Formula & Symmetry & Theory & Result \\
\hline
Na3TaO4 & C2/m & SevenNet-l3i5 (machine-learned potential) & unit cell volume 195.2 Å³; number of atoms in the cell 16 \\
Mo3S2Se4 & P3m1 & r2SCAN+D3(BJ) & unit cell volume (Z = 1) 181.6 Å³ \\
CaPAs & P21/m & HSEsol & cell volume V (6 atoms) 126.7 Å³ \\
Ba2MnCoO6 & P4/mmm & PBEsol & unit-cell volume (10 atoms) 116.9 Å³ \\
zincblende AlP & F-43m & r²SCAN & unit cell volume 163.9 Å³; number of formula units Z 4 \\
Mn4Pd9O26 & Pnnm & r2SCAN+U & cell volume 785.5 Å³; number of formula units Z 2 \\
Ti2PdP2 & P63/mmc & r²SCAN & volume of the conventional unit cell 154.3 Å³; number of formula units Z 2 \\
MgGa4 & I4/m & PBEsol & cell volume 178.9 Å³; number of atoms in the cell 10 \\